Computed values

Crystal  Symmetry  System  Theory  Remark  Result
NbPo2H  R3m  two-dimensional crystal, 1 layer  MS-B86bl  doubtful: it includes the strain energy of another functional's geometry  formation energy per atom -0.2 eV per atom
Ga2AlNAs2  Cm  -  PET-OMat-S (machine-learned potential)  without LO-TO splitting  top zone-centre optical mode 646 1/cm
K2UO2(C2O4)(SO4)·3H2O  P-1  -  r²SCAN+U  -  nearest-neighbour bond length d(H–O) 0.97 Å; nearest-neighbour bond length d(C–O) 1.25 Å; nearest-neighbour bond length d(S–O) 1.46 Å; nearest-neighbour bond length d(U–O) 1.77 Å; nearest-neighbour bond length d(K–O) 2.68 Å
Fe2Co  P-3m1  -  DFT-r2SCAN  -  position of the reflectivity dip 410 nm; dip reflectance 50 %